LuPtC2 [P4/nmm] / HSE06 / cell volume (Z = 2): 102.9 Å³
trigonal BS [P-3m1] / PET-MAD-S 1.6+D3(BJ) (machine-learned potential) / conventional cell volume (Z = 2): 53.91 Å³
monoclinic Ca2PtAu [P2_1/m] / r2SCAN / unit cell volume (Z = 2): 191.1 Å³ / volume per atom: 23.89 Å³
pyrite-type NiAs2 / PBEsol / unit cell volume (Z = 4): 187.1 Å³
rhombohedral TiW [R-3m] / r2SCAN / conventional cell volume (hexagonal axes): 98.98 Å³ / number of formula units Z: 3
monoclinic IrSbS [P2_1/c] / r2SCAN / cell volume (12 atoms): 231.7 Å³ / volume per atom: 19.31 Å³
rhombohedral Hf4Nb3C6 [R-3m] / PET-OMAD-S (machine-learned potential) / volume of the unit cell (hexagonal axes): 531.3 Å³ / number of atoms in the cell: 39 / volume per atom: 13.62 Å³
monoclinic BaAu2GeTe2S2 [C2] / r²SCAN+rVV10 / unit cell volume: 465.8 Å³ / number of atoms in the cell: 16 / volume per atom: 29.11 Å³